Computed values

* thiospinel Rh2CoS4 (space group Fd-3m): DFT (r2SCAN) highest-frequency S NQR line 0.427 MHz
* cubic NpCeBa2O6 (space group Fm-3m): r2SCAN+U highest-frequency O NQR line 0.384 MHz
* cubic RhLaBa2O6 (space group Fm-3m): DFT (r2SCAN) highest-frequency O NQR line 1.08 MHz
* cubic Ti4Zn3SrO12 (space group Im-3): DFT (r2SCAN) highest-frequency O NQR line 0.439 MHz